When Al₂Co₈TaW in P3m1, #156 is calculated with PBEsol (remark: another spin order may be lower), the magnetic moment per formula unit is 2.8 μB. When Ni₂PtFe₆ in P3̄m1, #164 is calculated with MN15-L (remark: another spin order may be lower), the magnetic moment per formula unit is 19.51 μB. We ran r2SCAN+U on CuOs2O6 in P42/mnm and found that its net magnetic moment is 0.00 μB per formula unit. We ran HSE06 on Er₂SrO₄ in Pnma, #62 (remark: 4f moments left out) and found that its magnetic moment is 0.00 μB/formula unit. When SnMo₂TiS₈ in P2/m, #10 is calculated with HSE06+D3(BJ) (remark: another spin order may be lower), the net moment is 4.00 μB/formula unit. We ran r2SCAN on Pd₄Tb₂AsP₃ in P4mm, #99 (remark: 4f moments left out) and found that its total magnetic moment is 0.00 μB per formula unit. We ran r2SCAN on Hg2HfF8 in I-42m and found that its net moment per formula unit is 0.00 μB. We ran r2SCAN on La₃Te₂S in P3̄m1, #164 and found that its net moment per formula unit is 0.00 μB. We ran r2SCAN+U on MnCoAc₂O₆ in Fm3̄m, #225 and found that its total spin moment per formula unit is 6.0 μB. When FeSi₂ in I4/mmm, #139 is calculated with r2SCAN (remark: another spin order may be lower), the net magnetic moment per formula unit is 1.82 μB. When LiAlC₂N₄ in C2/m, #12 is calculated with r2SCAN, the net magnetic moment is 0.00 μB/formula unit. We ran r2SCAN on MnCoRhSb in F-43m and found that its total spin moment is 6.0 μB per formula unit. When Al₂₃GdSi₆O₄₈ in Pm, #6 is calculated with r2SCAN (remark: the magnetic order is undecided), the total magnetic moment is 7.00 μB per formula unit. We ran r2SCAN on Mn2CoNi in Pmmm (remark: another spin order may be lower) and found that its magnetic moment is 1.29 μB per formula unit. When NbZr₃Sc₄N₈ in R3̄m, #166 is calculated with r2SCAN, the total magnetic moment is 0.00 μB per formula unit. When UPS in P4/nmm, #129 is calculated with r2SCAN (remark: the magnetic order is undecided), the magnetic moment is 2.5 μB per formula unit. When Ga₂CoFe₄ in R3̄m, #166 is calculated with PBEsol+SOC, the net magnetic moment is 8.60 μB per formula unit. We ran PBEsol on Ga₂ZnMn₄Ti in I4₁/amd, #141 and found that its magnetic moment is 7.38 μB/formula unit. We ran r2SCAN on Ga₂Y₅O₂ in Imma, #74 and found that its net moment is 0.00 μB per formula unit. We ran r2SCAN on Pt₉MnSc₂ in I4/mmm, #139 (remark: not the ground state) and found that its total magnetic moment is 4.88 μB per formula unit. We ran r2SCAN+rVV10 on Cu₂TeCl₂ in P1̄, #2 and found that its magnetic moment is 0.00 μB/formula unit. We ran r2SCAN+rVV10 on GeSiS in P6₃/mmc, #194 and found that its magnetic moment per formula unit is 0.00 μB. When TaWB2 in Amm2 is calculated with r2SCAN, the magnetic moment per formula unit is 0.00 μB. We ran HSE06 on Cu₉MnNb₂ in P4/mmm, #123 (remark: not the ground state) and found that its total spin moment is 10.04 μB/formula unit.